Computed values

Q: What does r²SCAN give for MnRh4ZnGa2 [P4/mmm]?
A: The compression modulus is 203 GPa.

Task: estimate the r²SCAN result for Hg<sub>2</sub>CdO<sub>2</sub>(SeO<sub>4</sub>) [P-1].
Answer: frequency of the highest polar LO mode 901 cm⁻¹

Q: What does r²SCAN+rVV10 give for Ag<sub>2</sub>GeTe<sub>4</sub> [I-42m]?
A: The E<sub>form</sub> is 0.04 eV/atom.

Task: estimate the r²SCAN result for the calcium cobalt gallium germanide Ca<sub>2</sub>CoGa<sub>4</sub>Ge<sub>2</sub> [I4/mmm].
Answer: NN Co–Ga separation 2.45 Å, NN Ga–Ge separation 2.74 Å and NN Ca–Ge separation 2.99 Å

Task: estimate the r²SCAN+rVV10 result for TiAt<sub>2</sub> [P-3m1].
Answer: V<sub>zz</sub> at the Ti nucleus 3.68 ×10²¹ V/m², EFG asymmetry (Ti) 0.52, absolute value of eQV_zz/h at the titanium nucleus 22.0 MHz, Ti NQR frequency ν<sub>NQR</sub> (highest line) 4.58 MHz, V<sub>zz</sub> at the At nucleus 3.26 ×10²¹ V/m² and EFG asymmetry (At) 0.73

Q: What does r²SCAN give for the palladium gallium telluride Pd<sub>2</sub>GaTe [P2<sub>1</sub>/c]?
A: The intraband plasma frequency is 3.46 eV, the r.m.s. Fermi speed is 5.22 ×10⁵ m/s, the bulk resistivity × electron mean free path is 22.5 ×10⁻¹⁶ Ω m², the min. plasma freq. is 2.62 eV, the max. plasma freq. is 4.21 eV and the resistivity–mean free path product along the best axis is 15.3 ×10⁻¹⁶ Ω m².

Task: estimate the r²SCAN result for the vanadium molybdenum arsenide VMoAs<sub>4</sub> [Cm].
Answer: compression modulus 135 GPa

Q: What does HSE06 with r²SCAN's spin-orbit shift give for a LaOBr/W<sub>0.25</sub>Mo<sub>0.75</sub>Te<sub>2</sub> van der Waals heterostructure?
A: The computed band gap E<sub>g</sub> of W0.25Mo0.75Te2 is 1.33 eV and the computed band gap E<sub>g</sub> of LaOBr is 5.54 eV.

Task: estimate the rev-vdW-DF2 result for the vanadium hafnium platinum selenide VHfPtSe<sub>6</sub> [P3m1].
Answer: atomic volume 22.2 Å^3/atom

Task: estimate the r²SCAN result for the plutonium iridium boride PuIr<sub>3</sub>B<sub>2</sub> [P6/mmm].
Answer: E<sub>form</sub> -0.67 eV/atom

Q: What does r²SCAN give for the lithium beryllium phosphide LiBeP [P4/nmm] (at a temperature of 300 K)?
A: The median phonon mean free path for heat conduction is 13 nm, the median heat-carrier speed is 4.5 km s⁻¹ and the median lifetime of the phonons responsible for heat conduction is 3.2 ps.

Task: estimate the r²SCAN result for the Zr-Rh-In compound Zr<sub>2</sub>Rh<sub>4</sub>In<sub>3</sub> [C2/m].
Answer: C<sub>abs</sub>/V of a small sphere in water (400–700 nm) 11 μm²/μm³ and C<sub>abs</sub>/V of a small sphere in water (700–1350 nm) 4.8 μm²/μm³

Q: What does r²SCAN+rVV10 give for Fr5NpO6 [C2/m]?
A: The distance to the convex hull is 0.0 meV/atom, the calculated density is 8.19 g cm⁻³ and the formation energy with SOC is -2.185 eV/atom.

Task: estimate the HSE06+BSE result for Cs<sub>2</sub>KSbF<sub>6</sub> [Fm-3m].
Answer: lowest direct exciton binding energy 1.644 eV, excitation energy of the lowest-lying bright excitonic state 3.837 eV, absorption edge at α = 10 μm⁻¹ 3.655 eV, reflectance at 589 nm 6.202 % and optical constant n at 589 nm 1.663

Q: What does r²SCAN with HSE06 band edges give for an oxygen-on-phosphorus substitution (O<sub>P</sub>) in black zinc diphosphide (4e site at (0.08, 0.74, 0.89), most favorable growth conditions for the defect)?
A: The defect formation enthalpy with the Fermi energy at midgap is 2.13 eV.

Task: estimate the r²SCAN with HSE06 band edges result for an aluminum-on-magnesium substitution (Al<sub>Mg</sub>) in magnesium cadmium oxide MgCdO<sub>2</sub> [R3m] (growth conditions most conducive to defect formation).
Answer: defect formation enthalpy with the Fermi energy at midgap -0.97 eV

Task: estimate the r²SCAN+rVV10 with HSE06 band edges result for P4/mmm TiAlN2(110) [rock salt (100)] on Pnma YF3(010) (remark: this method failed a lab check: a barrier's change between two metals on one substrate).
Answer: Schottky barrier Φ<sub>n</sub> 1.95 eV and Schottky barrier Φ<sub>p</sub> 8.37 eV

Task: estimate the SOGGA11 result for the Rh-Cu-Al compound Rh<sub>4</sub>CuAl<sub>5</sub> [P4/mmm].
Answer: E<sub>form</sub> -0.92 eV/atom

Task: estimate the r²SCAN+rVV10 result for Cu3Au(111) on SrF2(111) (fluorite structure).
Answer: interlayer distance at the interface 2.37 Å

Task: estimate the r²SCAN result for the Ni-Cu-Sn compound NiCuSn<sub>2</sub> [Pmma].
Answer: 5p-projected electron count per Sn site in the occupied bands 2.7 and Sn 5p-band center vs. E<sub>F</sub> (occupied states) -3.45 eV

Task: estimate the r²SCAN result for cubic CsMgPO<sub>4</sub>·6H<sub>2</sub>O.
Answer: 2p-projected electron count per O site in the occupied bands 5.1 and normalized first moment of the occupied O 2p projected density of states about the VBM -3.00 eV

Task: estimate the r²SCAN result for Ca2ZnSn3 [P63/mmc].
Answer: absolute value of eQV_zz/h at the zinc nucleus 26.3 MHz and Zn NQR frequency ν<sub>NQR</sub> (highest line) 7.88 MHz

Task: estimate the r²SCAN result for Pd substituting for Ag in Au5Ag [Cmmm] (1 in 6).
Answer: substitutional energy -0.19 eV

Q: What does r²SCAN+U give for the lithium cerium nickel oxide Li<sub>2</sub>CeNiO<sub>4</sub> [I-4m2]?
A: The total magnetic moment per atom is 0.00 μB per atom.